DFT (r2SCAN) run on Sr2Rh5Sn4 (space group Fmmm, orthorhombic) finished: strontium electric field gradient (Vzz) = 4.00 ×10²¹ V/m², strontium electric field gradient (EFG) asymmetry parameter = 0.78, absolute value of the nuclear quadrupole coupling constant of strontium = 29.5 MHz, highest NQR transition frequency for Sr = 4.66 MHz, tin electric field gradient (Vzz) = -17.9 ×10²¹ V/m², tin electric field gradient (EFG) asymmetry parameter = 0.62
r²SCAN+U run on ZnCoTi(PO4)3 (space group R3c, rhombohedral) finished: zinc electric field gradient (Vzz) = -2.26 ×10²¹ V/m², zinc electric field gradient (EFG) asymmetry parameter = 0.00, absolute value of the nuclear quadrupole coupling constant of zinc = 6.66 MHz, highest NQR transition frequency for Zn = 2.00 MHz, cobalt electric field gradient (Vzz) = -21.1 ×10²¹ V/m², cobalt electric field gradient (EFG) asymmetry parameter = 0.00
DFT (r2SCAN) run on FrZnGaF6 (space group Imma, orthorhombic) finished: francium electric field gradient (Vzz) = -1.60 ×10²¹ V/m², francium electric field gradient (EFG) asymmetry parameter = 0.26, zinc electric field gradient (Vzz) = -3.92 ×10²¹ V/m², zinc electric field gradient (EFG) asymmetry parameter = 0.09, absolute value of the nuclear quadrupole coupling constant of zinc = 11.6 MHz, highest NQR transition frequency for Zn = 3.46 MHz
r²SCAN+U run on Na3FeB4O9 (space group P21/m, monoclinic) finished: iron electric field gradient (Vzz) = -2.52 ×10²¹ V/m², iron electric field gradient (EFG) asymmetry parameter = 0.73
DFT (r2SCAN) run on Hf2ZrNi4Ge4 (space group Immm) finished: hafnium electric field gradient (Vzz) = -9.54 ×10²¹ V/m², hafnium electric field gradient (EFG) asymmetry parameter = 0.66, absolute value of the nuclear quadrupole coupling constant of hafnium = 778 MHz, highest NQR transition frequency for Hf = 159 MHz, zirconium electric field gradient (Vzz) = -1.48 ×10²¹ V/m², zirconium electric field gradient (EFG) asymmetry parameter = 0.20
DFT (r2SCAN) run on Li4Pr3Ge4 (space group Immm, orthorhombic) finished: lithium electric field gradient (Vzz) = 0.05 ×10²¹ V/m², lithium electric field gradient (EFG) asymmetry parameter = 0.43, absolute value of the nuclear quadrupole coupling constant of lithium = 0.050 MHz, highest NQR transition frequency for Li = 0.026 MHz
DFT (r2SCAN) run on SrCu6Si2 (space group P4/mmm) finished: strontium electric field gradient (Vzz) = -0.22 ×10²¹ V/m², strontium electric field gradient (EFG) asymmetry parameter = 0.00, absolute value of the nuclear quadrupole coupling constant of strontium = 1.62 MHz, highest NQR transition frequency for Sr = 0.270 MHz, silicon electric field gradient (Vzz) = 2.57 ×10²¹ V/m², silicon electric field gradient (EFG) asymmetry parameter = 0.00
r²SCAN+rVV10 run on Cu2Au2Se7 (space group P-1, triclinic) finished: copper electric field gradient (Vzz) = 8.61 ×10²¹ V/m², copper electric field gradient (EFG) asymmetry parameter = 0.09, absolute value of the nuclear quadrupole coupling constant of copper = 45.8 MHz, highest NQR transition frequency for Cu = 22.9 MHz
DFT (r2SCAN) run on Ti4Ir5Al (space group P4/mmm, tetragonal) finished: aluminum electric field gradient (Vzz) = -0.88 ×10²¹ V/m², aluminum electric field gradient (EFG) asymmetry parameter = 0.00, absolute value of the nuclear quadrupole coupling constant of aluminum = 3.11 MHz, highest NQR transition frequency for Al = 0.934 MHz
r²SCAN+rVV10 run on Cr2GeVTe6 (space group R3, rhombohedral) finished: germanium electric field gradient (Vzz) = 1.20 ×10²¹ V/m², germanium electric field gradient (EFG) asymmetry parameter = 0.00, absolute value of the nuclear quadrupole coupling constant of germanium = 5.70 MHz, highest NQR transition frequency for Ge = 0.951 MHz, vanadium electric field gradient (Vzz) = 4.60 ×10²¹ V/m², vanadium electric field gradient (EFG) asymmetry parameter = 0.00
r²SCAN+rVV10 run on LaCeN2I (space group P21/m, monoclinic) finished: lanthanum electric field gradient (Vzz) = 12.3 ×10²¹ V/m², lanthanum electric field gradient (EFG) asymmetry parameter = 0.19, absolute value of the nuclear quadrupole coupling constant of lanthanum = 61.3 MHz, highest NQR transition frequency for La = 13.1 MHz, cerium electric field gradient (Vzz) = 21.4 ×10²¹ V/m², cerium electric field gradient (EFG) asymmetry parameter = 0.10
DFT (r2SCAN) run on CuPd2Te2 (space group Ibam, orthorhombic) finished: copper electric field gradient (Vzz) = 1.23 ×10²¹ V/m², copper electric field gradient (EFG) asymmetry parameter = 0.79, absolute value of the nuclear quadrupole coupling constant of copper = 6.53 MHz, highest NQR transition frequency for Cu = 3.59 MHz, palladium electric field gradient (Vzz) = 1.47 ×10²¹ V/m², palladium electric field gradient (EFG) asymmetry parameter = 0.07
r²SCAN+rVV10 run on TaTeCl9 (space group P-1, triclinic) finished: tantalum electric field gradient (Vzz) = 4.29 ×10²¹ V/m², tantalum electric field gradient (EFG) asymmetry parameter = 0.81, absolute value of the nuclear quadrupole coupling constant of tantalum = 329 MHz, highest NQR transition frequency for Ta = 65.6 MHz, tellurium electric field gradient (Vzz) = -26.8 ×10²¹ V/m², tellurium electric field gradient (EFG) asymmetry parameter = 0.04
DFT (r2SCAN) run on Ca2IrAgC (space group P4/mmm, tetragonal) finished: calcium electric field gradient (Vzz) = -5.41 ×10²¹ V/m², calcium electric field gradient (EFG) asymmetry parameter = 0.40, absolute value of the nuclear quadrupole coupling constant of calcium = 5.33 MHz, highest NQR transition frequency for Ca = 1.12 MHz, carbon electric field gradient (Vzz) = -5.48 ×10²¹ V/m², carbon electric field gradient (EFG) asymmetry parameter = 0.00
DFT (r2SCAN) run on hexagonal perovskite Ba3ZnIr2O9 finished: zinc electric field gradient (Vzz) = 0.65 ×10²¹ V/m², zinc electric field gradient (EFG) asymmetry parameter = 0.36, absolute value of the nuclear quadrupole coupling constant of zinc = 1.90 MHz, highest NQR transition frequency for Zn = 0.557 MHz
DFT (r2SCAN) run on HfCo4Ag (space group F-43m, cubic) finished: hafnium electric field gradient (Vzz) = 0.00 ×10²¹ V/m², cobalt electric field gradient (Vzz) = -3.25 ×10²¹ V/m², cobalt electric field gradient (EFG) asymmetry parameter = 0.00, absolute value of the nuclear quadrupole coupling constant of cobalt = 33.0 MHz, highest NQR transition frequency for Co = 7.06 MHz, silver electric field gradient (Vzz) = 0.00 ×10²¹ V/m²